Calculated properties

[PET-OMat-S (machine-learned potential)] Mg1 Pt4 Sb1 Zn1 (space group P4/mmm): cell volume per atom = 17.2 Å³ per atom